Computed values

| compound | functional | remark | pressure [GPa] |
|---|---|---|---|
| amorphous C60H40 at 2.391 g/cm³ | r2SCAN+rVV10 | a learned potential made the glass; the glass is under strong stress | 22.9 |
| amorphous B51H28N21 at 2.017 g/cm³ | r2SCAN+rVV10 | a learned potential made the glass | 4.9 |
| C<sub>26</sub>H<sub>24</sub>O<sub>6</sub>Si<sub>44</sub> glass (density 2.116 g/cm³) | r2SCAN+rVV10 | a learned potential made the glass | -2.4 |